r2SCAN+rVV10 with HSE06 band edges run on cubic ScN(100)/monoclinic BiVO4(010) junction finished: VBO (ScN − BiVO4) = 2.13 eV, CBO (ScN − BiVO4) = -0.0872 eV